Crystal, Space group, Method, Total magnetic moment [μB per formula unit]
VSr₃O₄F, #140, DFT-r2SCAN, 2.00
chromium gallium germanide (CrGa₄Ge), #17, DFT-r2SCAN, 0.00
NaTl, Fd-3m, DFT-r2SCAN, 0.00
titanium tungsten oxide (TiWO₅), #62, r2SCAN+U, 0.00